Computed values

Ga2Te3 (Cmcm, no. 63) was studied in r2SCAN+rVV10, where its unit-cell volume equals 661.0 Å³ and its number of atoms in the cell equals 20.

Within rev-vdW-DF2, NbMoSe3Te (P3m1) is found to have a unit-cell volume (12 atoms) of 268.3 Å³ and a volume per atom of 22.36 Å³.

Within PBE, GaIn3Te4 (I422, no. 97) is found to have a unit-cell volume of 512.2 Å³, a number of formula units Z of 2 and a volume per atom of 32.01 Å³.

Within PET-OMAD-S (machine-learned potential), Al5Ru (Pmmm, no. 47) is found to have a unit-cell volume (6 atoms) of 89.28 Å³.

Within r²SCAN, Pt3W (P63/mmc, no. 194) is found to have a unit-cell volume of 122.2 Å³ and a number of formula units Z of 2.

Within r²SCAN, GaCdMn4C2 (P-6m2, no. 187) is found to have a unit-cell volume (8 atoms) of 96.80 Å³.

IrCa2 (Fm-3m, no. 225) was studied in PBEsol, where its unit-cell volume (12 atoms) equals 311.0 Å³ and its volume per atom equals 25.92 Å³.

Within vdW-DF-cx, V2HfN (P4/nmm, no. 129) is found to have a unit-cell volume (Z = 2) of 101.4 Å³ and a volume per atom of 12.68 Å³.

L12 Rh3Sc was studied in PBEsol, where its unit-cell volume equals 58.04 Å³ and its number of atoms in the cell equals 4.

AuTi2N (R-3m, no. 166) was studied in r²SCAN, where its unit-cell volume (hexagonal axes) equals 160.8 Å³, its number of formula units Z equals 3 and its volume per atom equals 13.40 Å³.

Within PBEsol, Ga3AsP2 (Cmc21) is found to have a unit-cell volume (Z = 4) of 501.6 Å³.

Within r2SCAN+U, NiCs5O4 (Pbca, no. 61) is found to have a unit-cell volume (80 atoms) of 2126 Å³.

Within PBE, sederholmite (NiSe) is found to have a unit-cell volume of 62.03 Å³ and a number of atoms in the cell of 4.

Ca2IrIn8 (P4/mmm) was studied in r²SCAN, where its unit-cell volume equals 265.6 Å³, its number of atoms in the cell equals 11 and its volume per atom equals 24.15 Å³.

Pb4GeS4Se (R3m) was studied in PET-OMat-S (machine-learned potential), where its unit-cell volume (hexagonal axes, 30 atoms) equals 790.8 Å³ and its volume per atom equals 26.36 Å³.

Within r²SCAN, AlTi (Pnma, no. 62) is found to have a unit-cell volume of 128.4 Å³ and a number of atoms in the cell of 8.

BeLi2Se2 (P2/m, no. 10) was studied in r2SCAN+rVV10, where its unit-cell volume (10 atoms) equals 169.0 Å³.

Within PBEsol, Fe2O3 (R-3c) is found to have a unit-cell volume (hexagonal axes) of 254.0 Å³ and a number of formula units Z of 6.

Within r²SCAN, NiCo2Lu (P4/mmm, no. 123) (remark: doubtful: it relaxed to a cell whose proportions differ from the given one's by over 8%) is found to have a unit-cell volume (4 atoms) of 55.75 Å³.

Within r²SCAN, Co7Pd (P-6m2) is found to have a unit-cell volume of 90.32 Å³, a number of formula units Z of 1 and a volume per atom of 11.29 Å³.

Within PBEsol, PdRb2Br4 (P4/mmm, no. 123) is found to have a unit-cell volume (7 atoms) of 254.3 Å³.

Within PBEsol, MoAl6O12 (R-3, no. 148) is found to have a unit-cell volume (hexagonal axes, 57 atoms) of 517.1 Å³.

Pt2V3Ti3 (R32, no. 155) was studied in r2SCAN+rVV10, where its unit-cell volume (hexagonal axes, Z = 3) equals 349.3 Å³.

BeAg2SiS4 (I-4, no. 82) was studied in r2SCANh, where its unit-cell volume (16 atoms) equals 305.4 Å³.

Within r2SCAN+rVV10, BiNaO3 (P-1, no. 2) is found to have a unit-cell volume of 288.8 Å³ and a number of formula units Z of 4.

Within rigid-ion Morse (force field), rock-salt BaO is found to have a unit-cell volume (Z = 4) of 166.5 Å³.

Within HSE06, LaYBi (Fmmm) is found to have a unit-cell volume of 741.8 Å³ and a number of atoms in the cell of 24.

In3Cu3NbTa (P4mm, no. 99) was studied in PET-OMAD-S (machine-learned potential), where its unit-cell volume (8 atoms) equals 134.4 Å³ and its volume per atom equals 16.79 Å³.

Within LDA, Na4KBr5 (R-3m, no. 166) is found to have a unit-cell volume (hexagonal axes) of 784.0 Å³ and a number of atoms in the cell of 30.

Li2CN2 (I4/mmm, no. 139) was studied in r²SCAN, where its unit-cell volume equals 116.0 Å³, its number of formula units Z equals 2 and its volume per atom equals 11.60 Å³.

Within HSE06+D3, Hg3AsO4I (R3, no. 146) is found to have a unit-cell volume (hexagonal axes, Z = 3) of 474.7 Å³.

Within r²SCAN, Zr7Sc20N26 (R3m, no. 160) is found to have a unit-cell volume (hexagonal axes, 159 atoms) of 1873 Å³ and a volume per atom of 11.78 Å³.